First-principles data

Task: estimate the r²SCAN result for Ti5Co6In in Cmmm.
Answer: formation energy -0.4 eV per atom

Q: What does r²SCAN give for Zr6FeSe2 in Pnnm?
A: The formation energy is -0.7 eV per atom.

Q: What does r2SCAN+rVV10 give for a random alloy of Ge0.75Pd0.25S in Pnma (remark: The cell didn't keep the structure that is given, since its atoms moved up to 1.0 Å from their sites, so its values are those of a distorted form)?
A: The formation energy is -0.2 eV per atom.

Task: estimate the r²SCAN result for orthorhombic perovskite potassium calcium fluoride.
Answer: formation energy -3.7 eV per atom

Task: estimate the r²SCAN result for Au₂Zn₂Al in Cmc2₁, No. 36.
Answer: formation energy -0.3 eV per atom

Q: What does r²SCAN give for Sr₂NiAgAs₂ in P6̄m2, No. 187?
A: The formation energy is -0.8 eV per atom.

Q: What does PET-OMat-S (machine-learned potential) give for HfCo₂Sn in Pm3̄m, No. 221?
A: The formation energy is -0.3 eV per atom.

Task: estimate the r2SCAN+rVV10 result for CdInAsS in R3m, No. 160.
Answer: formation energy -0.6 eV per atom